Task: estimate the HSE06 result for a (101) slab of tetragonal Y4Si2O7S3 (No. 141) (terminated by a half-occupied layer of S, with Si beneath, from the bulk band edges).
Answer: surface ionization potential (IP) 6.13 eV

Q: What does r2SCAN give for orthorhombic CaPd2Bi (No. 59)?
A: The unsigned quadrupole coupling constant (QCC) of Pd is 112 MHz, the highest Pd NQR frequency is 33.0 MHz, the principal component of the electric field gradient at the bismuth site is 5.26 ×10²¹ V/m², the electric field gradient asymmetry η at the bismuth nucleus is 0.77, the unsigned quadrupole coupling constant (QCC) of Bi is 53.7 MHz and the highest Bi NQR frequency is 8.50 MHz.